{"formula": "K4MgAs2", "sg": "P-4m2", "xc": "DFT-PBE", "density [g/cm³]": 2.52, "energy relative to the most stable decomposition products [meV per atom]": 290, "cohesive energy E_c [eV atom⁻¹]": 1.76, "DOS(E_F) [per eV per atom]": 0.04}
{"formula": "Zr2Ti3BSb3", "sg": "P63/mcm", "xc": "r2SCAN+rVV10", "density [g/cm³]": 7.06, "energy relative to the most stable decomposition products [meV per atom]": 133, "cohesive energy E_c [eV atom⁻¹]": 5.26, "DOS(E_F) [per eV per atom]": 0.44}
{"formula": "MgCrN2", "sg": "R-3m", "xc": "DFT-r2SCAN", "density [g/cm³]": 4.71, "energy relative to the most stable decomposition products [meV per atom]": 35, "cohesive energy E_c [eV atom⁻¹]": 4.53, "DOS(E_F) [per eV per atom]": 0.69}
{"formula": "K3Li2CuS3", "sg": "Pmmn", "xc": "DFT-r2SCAN", "density [g/cm³]": 2.56, "energy relative to the most stable decomposition products [meV per atom]": 36, "cohesive energy E_c [eV atom⁻¹]": 3.26}
{"formula": "ScGaN2", "sg": "Cm", "xc": "DFT-PBEsol", "density [g/cm³]": 4.790, "average nearest-neighbor distance [angstrom]": 1.975, "lattice parameter a [angstrom]": 11.32, "cell length b [angstrom]": 3.375, "c [angstrom]": 6.092, "β (conventional cell) [°]": 121.8}
{"formula": "thallium monotelluride (TlTe)", "sg": "I4/mcm", "experimental value": "density = 8.42 g/cm³ (tetragonal)", "xc": "r2SCAN+rVV10", "density [g/cm³]": 8.46, "energy relative to the most stable decomposition products [meV per atom]": -2, "cohesive energy E_c [eV atom⁻¹]": 2.70, "DOS(E_F) [per eV per atom]": 0.29}
{"formula": "Bi2GaTe3Cl3", "sg": "P-3", "case": "NSP calculation", "xc": "r2SCAN+rVV10", "density [g/cm³]": 5.92, "cohesive energy E_c [eV atom⁻¹]": 2.88}
{"formula": "Ag2ZnF4", "sg": "I4/mmm", "xc": "r2SCAN+rVV10", "density [g/cm³]": 6.30, "cohesive energy E_c [eV atom⁻¹]": 3.40}